With PBEsol, we obtain for Cu2InGaW4O16 (C2) a conventional cell volume of 532.3 Å³ and a number of atoms in the cell of 48.
Calculations on Mg2SnZnO4 (I4mm) with SevenNet-l3i5 (machine-learned potential) yield a conventional cell volume (Z = 2) of 194.8 Å³.
With r2SCAN+rVV10, we obtain for triclinic K2S3O10 (P-1) a conventional cell volume (30 atoms) of 450.6 Å³.
Calculations on monoclinic Lu9V6C14 (C2/m) with r2SCAN yield a conventional cell volume (58 atoms) of 720.9 Å³ and a volume per atom of 12.43 Å³.
With r2SCAN, we obtain for orthorhombic ScMn6Ge6 (Immm) a conventional cell volume of 367.4 Å³ and a number of atoms in the cell of 26.
With r2SCAN, we obtain for orthorhombic BeGaAl2GeN5 (C222_1) a conventional cell volume (Z = 4) of 405.6 Å³ and a volume per atom of 10.14 Å³.
With r2SCAN, we obtain for monoclinic LaPuH5 (Cc) a conventional cell volume of 329.8 Å³ and a number of formula units Z of 4.
Calculations on BaCaTi2O6 (Pm) with rigid-ion Morse (force field) (remark: doubtful) yield a conventional cell volume of 121.1 Å³ and a number of formula units Z of 1.
With optB86b-vdW, we obtain for Ag2MoO4 (Fd-3m) a conventional cell volume (Z = 8) of 805.8 Å³ and a volume per atom of 14.39 Å³.
With r2SCAN, we obtain for monoclinic Sc6GeTe3Se2 (C2/m) a conventional cell volume (24 atoms) of 553.0 Å³.
Calculations on L10-ordered MnGa with PBE yield a conventional cell volume of 27.09 Å³, a number of atoms in the cell of 2 and a volume per atom of 13.55 Å³.
Calculations on rhombohedral trimagnesium dinitride (R-3c) with r2SCAN yield a conventional cell volume (hexagonal axes, Z = 6) of 358.8 Å³.